First-principles data

Formula; Method; Remark; Result
1T-PtTe2(0001)/anosovite-type Ta3N5(001) stack; r2SCAN+rVV10 with HSE06 band edges; this method failed a lab check: a barrier's change between two metals on one substrate; "electron Schottky barrier 1.53 eV; hole Schottky barrier 0.710 eV"
Ni(001) deposited on Y2SiO5(−111); r2SCAN+rVV10 with HSE06 band edges; -; electron Schottky barrier 2.79 eV
AuZn/c-BN(110) stack; r2SCAN with HSE06 band edges; this method failed its lab check; "electron Schottky barrier 2.34 eV; hole Schottky barrier 3.44 eV"
bct In(110)/trigonal BaSb2O6(10-12) stack; r2SCAN+rVV10 with HSE06 band edges; this method failed a lab check: a barrier's change between two metals on one substrate; "electron Schottky barrier 0.88 eV; hole Schottky barrier 3.99 eV"